InGaZnO$_{4}$ [P2/m, monoclinic], nitrogen-on-oxygen substitution adjacent to an indium vacancy, an ordered alloy / PBE0 (remark: N_O–v_In(+4) may not be converged; N_O–v_In(+2) may not be converged) / (+4/+2) charge transition level above the VBM 1.36 eV
diamond cubic Si [Fd$\bar{3}$m, cubic], substitutional palladium / r2SCAN with HSE06 band edges (remark: further charges may be stable) / (0/−1) charge transition level above the VBM 1.05 eV / (0/−1) charge transition level below the CBM 0.09 eV; vs experiment: Si (Fd-3m): defect level above the valence band 0.34 eV (for Pd, acceptor), defect level below the conduction band 0.21 eV (single crystal, for Pd, acceptor, substitutional, mean of several groups, DLTS)
zinc-blende ZnSe, selenium vacancy adjacent to a zinc vacancy / HSE06 hybrid DFT / (+1/0) charge transition level above the VBM 0.08 eV / (+1/0) charge transition level below the CBM 2.34 eV / (0/−2) charge transition level above the VBM 2.02 eV / (0/−2) charge transition level below the CBM 0.40 eV
BiVO4 [Pbcn], interstitial H / r2SCAN with HSE06 band edges / (+1/0) charge transition level above the VBM 2.62 eV / (+1/0) charge transition level below the CBM 1.11 eV
SnTaO3 [C2], Cl on O's site, site 4c at 0.15 0.63 0.34 / r2SCAN with HSE06 band edges (remark: Its formation energy is below zero at every Fermi level, so either the crystal takes up this defect in bulk, or a competing phase that would limit it isn't listed) / (+1/0) charge transition level above the VBM 0.06 eV / (+1/0) charge transition level below the CBM 0.00 eV
WZ AlAs, magnesium-on-aluminum substitution / HSE06 hybrid DFT / (0/−1) charge transition level above the VBM 0.09 eV / (0/−1) charge transition level below the CBM 2.30 eV
BaTi2F10 [C2/c], interstitial Ba / HSE06 hybrid DFT (remark: further charges may be stable) / (+2/+1) charge transition level above the VBM 4.62 eV / (+2/+1) charge transition level below the CBM 1.58 eV
Y$_{3}$ONS$_{2}$ [C2/m, monoclinic], sulfur vacancy, site 4i at 0.22 0 0.15 / DD-RSH-CAM (remark: further charges may be stable) / (+2/+1) charge transition level above the VBM 1.93 eV / (+2/+1) charge transition level below the CBM 1.87 eV / (+1/0) charge transition level above the VBM 2.90 eV / (+1/0) charge transition level below the CBM 0.90 eV
BeCN$_{2}$ [I$\bar{4}$2d, tetragonal], scandium-on-beryllium substitution / HSE06 hybrid DFT / (+1/−1) charge transition level above the VBM 3.65 eV / (+1/−1) charge transition level below the CBM 2.16 eV / (−1/−2) charge transition level above the VBM 5.31 eV / (−1/−2) charge transition level below the CBM 0.50 eV / (−2/−3) charge transition level above the VBM 5.53 eV / (−2/−3) charge transition level below the CBM 0.27 eV
half-Heusler TiPtGe [F-43m], Ge vacancy / DD-RSH-CAM / (−3/−4) charge transition level above the VBM 1.10 eV / (−3/−4) charge transition level below the CBM 0.29 eV
CaV2O6 [C2/m], O vacancy, site 4i at 0.09 0 0.73 / HSE06 hybrid DFT (remark: further charges may be stable) / (+2/+1) charge transition level above the VBM 1.93 eV / (+2/+1) charge transition level below the CBM 2.57 eV
HoAsO$_{4}$ [I4$_{1}$/amd, tetragonal], molybdenum-on-arsenic substitution / DD-RSH-CAM (remark: 4f levels left out) / (+1/0) charge transition level above the VBM 5.08 eV / (+1/0) charge transition level below the CBM 3.04 eV
BeSeO$_{3}$·H$_{2}$O [P2$_{1}$2$_{1}$2$_{1}$, orthorhombic], interstitial oxygen / HSE06 hybrid DFT (remark: further charges may be stable) / (0/−2) charge transition level above the VBM 4.15 eV / (0/−2) charge transition level below the CBM 2.43 eV
2H-MoS$_{2}$, chlorine-on-sulfur substitution adjacent to a tantalum-on-molybdenum substitution / r2SCAN meta-GGA / (0/−1) charge transition level above the VBM 1.11 eV
C$_{10}$H$_{16}$N$_{2}$O$_{7}$ [P1, triclinic], nitrogen vacancy / DD-RSH-CAM / (+1/0) charge transition level above the VBM 1.78 eV / (+1/0) charge transition level below the CBM 4.49 eV / (0/−1) charge transition level above the VBM 3.89 eV / (0/−1) charge transition level below the CBM 2.38 eV
Si$_{2}$N$_{2}$O [Cmc2$_{1}$, orthorhombic], carbon-on-nitrogen substitution adjacent to a carbon-on-nitrogen substitution / HSE06 hybrid DFT / (+2/0) charge transition level above the VBM 0.61 eV / (+2/0) charge transition level below the CBM 6.00 eV / (0/−1) charge transition level above the VBM 2.49 eV / (0/−1) charge transition level below the CBM 4.12 eV / (−1/−2) charge transition level above the VBM 3.69 eV / (−1/−2) charge transition level below the CBM 2.91 eV
GeAs4Te7 [P-3m1], Te vacancy, site 2d at 1/3 2/3 0.65 / r2SCAN+rVV10 with HSE06 band edges (remark: further charges may be stable) / (+2/0) charge transition level above the VBM 0.18 eV / (+2/0) charge transition level below the CBM 0.33 eV
triclinic NbS$_{3}$, oxygen-on-sulfur substitution, site 2i at 0.38 0.38 0.19 / r2SCAN+rVV10 with HSE06 band edges / (+2/+1) charge transition level above the VBM 0.34 eV / (+2/+1) charge transition level below the CBM 0.75 eV / (+1/0) charge transition level above the VBM 0.70 eV / (+1/0) charge transition level below the CBM 0.40 eV / (0/−1) charge transition level above the VBM 0.92 eV / (0/−1) charge transition level below the CBM 0.17 eV
Zn3O(SO4)2 [P21/m], interstitial Cu / r2SCAN with HSE06 band edges (remark: further charges may be stable) / (+2/+1) charge transition level above the VBM 2.01 eV / (+2/+1) charge transition level below the CBM 3.61 eV / (+1/−1) charge transition level above the VBM 4.25 eV / (+1/−1) charge transition level below the CBM 1.36 eV
amorphous HfSiO4, interstitial H, mean over sites / r2SCAN meta-GGA (remark: the same calculation in HSE06 failed its lab check; a learned potential made the glass) / (+1/0) charge transition level above the VBM 4.26 eV / (0/−1) charge transition level above the VBM 2.00 eV / (+1/−1) charge transition level above the VBM 3.13 eV
CuGa3As2Te2 [P-4m2], Mg on Ga's site, site 2f at 0.5 0.5 0.27 / r2SCAN+rVV10 with HSE06 band edges / (0/−1) charge transition level above the VBM 0.04 eV / (0/−1) charge transition level below the CBM 0.90 eV
SrLa$_{2}$S$_{2}$F$_{4}$ [I4/mmm, tetragonal], sulfur vacancy / HSE06 hybrid DFT (remark: further charges may be stable) / (+2/+1) charge transition level above the VBM 2.22 eV / (+2/+1) charge transition level below the CBM 0.53 eV
Nb$_{2}$Pd$_{3}$Se$_{8}$ [Pbam, orthorhombic], tungsten-on-niobium substitution / HSE06 hybrid DFT (remark: further charges may be stable) / (+1/0) charge transition level above the VBM 0.87 eV / (+1/0) charge transition level below the CBM 0.14 eV
t-ZrO$_{2}$, ruthenium-on-zirconium substitution / HSE06 hybrid DFT (remark: further charges may be stable) / (0/−1) charge transition level above the VBM 2.83 eV / (0/−1) charge transition level below the CBM 2.88 eV / (−1/−4) charge transition level above the VBM 4.19 eV / (−1/−4) charge transition level below the CBM 1.52 eV